Within r²SCAN with spin–orbit coupling, cubic Co4 In1 Mn1 in #216 is found to have a spin contribution to the magnetization of 1.59 T.
tetragonal Bi2 Fe1 Pd9 in #123 was studied in r²SCAN with spin–orbit coupling, where its spin contribution to the magnetization equals 0.26 T.
Within r²SCAN with spin–orbit coupling, tetragonal Cu1 Fe1 Ni6 in #123 is found to have a spin contribution to the magnetization of 0.92 T.
MnCo2ZnN in P4/mmm was studied in r²SCAN with spin–orbit coupling, where its spin contribution to the magnetization equals 1.24 T.